hybrid DFT (HSE06) run on Pt2AgGa [Fmmm] finished: unit-cell volume (16 atoms) = 245.5 Å³
DFT (PBEsol) run on FePd [C2/m] finished: unit-cell volume (Z = 4) = 105.7 Å³
DFT (r2SCAN) run on Cd₃AuSr₄ [Pmm2] finished: unit-cell volume (8 atoms) = 271.4 Å³
DFT (LDA) run on AgRuTi₄ [P4/mmm] finished: unit-cell volume (6 atoms) = 91.73 Å³